cuprostibite (Cu2Sb) / DFT-r2SCAN / highest phonon energy 26 meV
Sc5AsSe5 (C2/m) / DFT-r2SCAN / plasma frequency 3.41 eV / rms Fermi velocity 5.37 ×10⁵ m/s / resistivity times mean free path 23.6 ×10⁻¹⁶ Ω m² / lowest plasma frequency 2.93 eV / highest plasma frequency 3.69 eV / resistivity times mean free path along best axis 20.8 ×10⁻¹⁶ Ω m²